First-principles data

Formula	Space group	Functional	Result
rammelsbergite (nickel diarsenide)	Pnnm	r2SCAN	unscreened plasma frequency 4.1 eV; Fermi-surface rms of the electron group velocity 0.50 ×10⁶ m/s; logarithmic average phonon frequency ω_log 19 meV; Allen–Dynes root-mean-square phonon frequency ω2 23 meV; λ⟨(ħω)²⟩ 120 meV²; energy below which phonons contribute 50% of the EPC constant λ 20 meV
InSb₂Te₄	R3̄m	r2SCAN	unscreened plasma frequency 2.5 eV; Fermi-surface rms of the electron group velocity 0.44 ×10⁶ m/s; N(EF) for both spins 0.42 per eV per atom; dimensionless electron–phonon coupling (EPC) strength λ 1.33; electron-phonon coupling parameter for transport 1.38; λtr-weighted median phonon energy 6.4 meV
LaAuAl₃	I4mm	PBEsol + SOC	unscreened plasma frequency 4.0 eV; Fermi-surface rms of the electron group velocity 0.71 ×10⁶ m/s; logarithmic average phonon frequency ω_log 15 meV; Allen–Dynes root-mean-square phonon frequency ω2 22 meV; λ⟨(ħω)²⟩ 99 meV²; energy below which phonons contribute 50% of the EPC constant λ 13 meV
MnRhAs	P6̄2m	PBEsol	plasma frequency per spin channel 1.5 eV; Fermi-level DOS for each spin direction 0.33 per eV per atom; electron-phonon coupling strength for carriers of either spin 0.68; transport e-ph coupling strength for each spin direction 0.65
B11 TiAu	P4/nmm	r2SCAN	unscreened plasma frequency 4.1 eV; Fermi-surface rms of the electron group velocity 0.46 ×10⁶ m/s; N(EF) for both spins 0.50 per eV per atom; dimensionless electron–phonon coupling (EPC) strength λ 0.24; electron-phonon coupling parameter for transport 0.24; λtr-weighted median phonon energy 15 meV
MgPdAu2	P4/mmm	r2SCAN	a-axis plasma energy 6.3 eV; plasma energy along the c axis 4.2 eV
MnP-type PtGe	Pnma	r2SCAN	unscreened plasma frequency 4.5 eV; Fermi-surface rms of the electron group velocity 0.74 ×10⁶ m/s; N(EF) for both spins 0.23 per eV per atom; dimensionless electron–phonon coupling (EPC) strength λ 0.37; electron-phonon coupling parameter for transport 0.39; λtr-weighted median phonon energy 9.7 meV
Mn₃PdN antiperovskite	-	PBEsol	plasma frequency per spin channel 1.9 eV; Fermi-level DOS for each spin direction 0.40 per eV per atom; electron-phonon coupling strength for carriers of either spin 0.43; transport e-ph coupling strength for each spin direction 0.47
HoRuSi	Pnma	r2SCAN	unscreened plasma frequency 3.0 eV; Fermi-surface rms of the electron group velocity 0.28 ×10⁶ m/s; N(EF) for both spins 0.77 per eV per atom; dimensionless electron–phonon coupling (EPC) strength λ 0.56; electron-phonon coupling parameter for transport 0.56; λtr-weighted median phonon energy 16 meV
HfAuGa	P6̄m2	PBEsol + SOC	unscreened plasma frequency 2.6 eV; Fermi-surface rms of the electron group velocity 0.37 ×10⁶ m/s; logarithmic average phonon frequency ω_log 11 meV; Allen–Dynes root-mean-square phonon frequency ω2 13 meV; λ⟨(ħω)²⟩ 49 meV²; energy below which phonons contribute 50% of the EPC constant λ 11 meV
SrNiSi3	I4mm	r2SCAN	unscreened plasma frequency 4.9 eV; Fermi-surface rms of the electron group velocity 0.70 ×10⁶ m/s; N(EF) for both spins 0.32 per eV per atom; dimensionless electron–phonon coupling (EPC) strength λ 0.44; electron-phonon coupling parameter for transport 0.44; λtr-weighted median phonon energy 24 meV
EuZn	Pm-3m	PBEsol	plasma frequency per spin channel 2.5 eV; Fermi-level DOS for each spin direction 0.45 per eV per atom; electron-phonon coupling strength for carriers of either spin 0.23; transport e-ph coupling strength for each spin direction 0.26
scandium monosilicide (ScSi)	Pnma	r2SCAN	unscreened plasma frequency 3.7 eV; Fermi-surface rms of the electron group velocity 0.46 ×10⁶ m/s; N(EF) for both spins 0.45 per eV per atom; dimensionless electron–phonon coupling (EPC) strength λ 0.22; electron-phonon coupling parameter for transport 0.24; λtr-weighted median phonon energy 27 meV
ScAu₄	I4/m	r2SCAN	a-axis plasma energy 4.8 eV; plasma energy along the c axis 4.6 eV
ordered Sc₁.₅In₀.₅N	P6₃/mmc	r2SCAN	a-axis plasma energy 5.0 eV; plasma energy along the c axis 1.2 eV
DyRu₄B₄	I4₁/acd	PBEsol	unscreened plasma frequency 2.3 eV; Fermi-surface rms of the electron group velocity 0.16 ×10⁶ m/s; N(EF) for both spins 0.87 per eV per atom; dimensionless electron–phonon coupling (EPC) strength λ 0.72; electron-phonon coupling parameter for transport 0.74; λtr-weighted median phonon energy 22 meV